Computed values

S2 Ti1 [P6₃/mmc, hexagonal] by rev-vdW-DF2 -> unit-cell volume (6 atoms) 113.9 Å³
Na4 O5 U1 [I4/m, tetragonal] by HSE06 -> unit-cell volume 264.5 Å³, number of formula units Z 2
ordered Sn₀.₅Si₀.₅O₂ [Cmmm, orthorhombic] by PBEsol -> unit-cell volume (12 atoms) 119.2 Å³
ordered ScNbSn₀.₇₅Ge₀.₂₅ [I4mm, tetragonal] by PBEsol -> unit-cell volume (24 atoms) 488.7 Å³
SnAs [P63/mmc] by PET-OMAD-S (machine-learned potential) -> unit-cell volume (4 atoms) 113.9 Å³
NbWMoS6 [P3m1] by GFN1-xTB (tight binding) (remark: doubtful: it relaxed to a cell whose proportions differ from the given one's by over 8%) -> unit-cell volume (Z = 1) 151.1 Å³
Sr2HfZrO6 [Fm-3m] by r2SCAN -> unit-cell volume 562.8 Å³, number of formula units Z 4, volume per atom 14.07 Å³
As1 In1 Na1 [C2/m, monoclinic] by MACE-MPA-0 (machine-learned potential) -> unit-cell volume (12 atoms) 335.5 Å³